{"compound": "low quartz (silicon(IV) oxide)", "method": "PBEsol", "unit cell volume [Å³]": 116.1, "number of formula units Z": 3, "volume per atom [Å³]": 12.90}
{"compound": "LaRhP", "space_group": "P6_3/mmc, #194", "method": "WC", "unit cell volume [Å³]": 120.8, "number of formula units Z": 2}
{"compound": "rock-salt LiCl", "space_group": "Fm-3m", "method": "PBE", "unit cell volume (8 atoms) [Å³]": 135.9, "volume per atom [Å³]": 16.99}
{"compound": "MgLi2PbS4", "space_group": "I-42m, #121", "method": "MACE-MPA-0 (machine-learned potential)", "unit cell volume (Z = 2) [Å³]": 372.9}
{"compound": "V3W3Mo", "space_group": "P-1, #2", "method": "PBEsol", "volume of the unit cell [Å³]": 202.4, "number of atoms in the cell": 14, "volume per atom [Å³]": 14.45}
{"compound": "CaMg2Y3Te3Se3", "space_group": "Cm", "method": "r²SCAN", "unit cell volume [Å³]": 622.9, "number of atoms in the cell": 24, "volume per atom [Å³]": 25.95}
{"compound": "ZrTaMoSi6", "space_group": "P2, #3", "method": "r²SCAN", "unit cell volume [Å³]": 132.2, "number of atoms in the cell": 9}
{"compound": "Nb2V3Fe", "space_group": "R-3m, #166", "method": "SevenNet-l3i5 (machine-learned potential)", "volume of the conventional unit cell (hexagonal axes) [Å³]": 262.8, "number of formula units Z": 3, "volume per atom [Å³]": 14.60}
{"compound": "Pt2NbAl", "space_group": "P4/mmm, #123", "method": "r²SCAN", "volume of the conventional unit cell (4 atoms) [Å³]": 60.88, "volume per atom [Å³]": 15.22}
{"compound": "Zn4STe3", "space_group": "I-42m, #121", "method": "PBEsol+D3", "volume of the conventional unit cell [Å³]": 408.0, "number of atoms in the cell": 16}
{"compound": "Nb3Ru2Al3", "space_group": "Pmm2", "method": "revTPSS", "volume of the conventional unit cell (Z = 1) [Å³]": 124.5, "volume per atom [Å³]": 15.57}
{"compound": "CdZnO2", "space_group": "I-42d, #122", "method": "PET-OMat-S (machine-learned potential)", "conventional cell volume [Å³]": 232.4, "number of formula units Z": 4, "volume per atom [Å³]": 14.52}